First-principles data

PET-OMat-S (machine-learned potential) predicts that Ta₃NbC₂N₂ in No. 156 has a cell volume V of 110.3 Å³ and a number of formula units Z of 1.
PBEsol gives cobaltite (CoAsS) a unit cell volume (12 atoms) of 167.1 Å³ and a volume per atom of 13.92 Å³.
r2SCAN+U gives KNaMo2O4 in R-3m a unit cell volume (hexagonal axes) of 305.8 Å³ and a number of formula units Z of 3.
r2SCAN predicts that Be₂Zn₃SSe₄ in No. 8 has a unit-cell volume of 394.5 Å³, a number of formula units Z of 2 and a volume per atom of 19.72 Å³.
r2SCAN gives Ba₃NiON₂ in No. 123 a conventional cell volume (7 atoms) of 149.7 Å³.
r2SCAN+rVV10 gives the gallium tin oxide Ga₂Sn₂O₅ in No. 5 a volume of the unit cell (18 atoms) of 268.2 Å³ and a volume per atom of 14.90 Å³.
PBEsol predicts that SnSi₂CGe₂ in No. 156 (remark: doubtful: it relaxed to a cell whose proportions differ from the given one's by over 8%) has a cell volume (6 atoms) of 116.1 Å³.
r2SCAN predicts that the gallium germanide Ga₇Ge₂ in No. 42 has a volume of the unit cell of 5849 Å³ and a number of formula units Z of 32.